Calculations on Co1 In4 Rh1 (space group Pmmm, #47) (superlattice with 1/1 periodicity) with LDA yield a N(E) within ~0.4 eV of E_F of 0.605 states/eV per atom.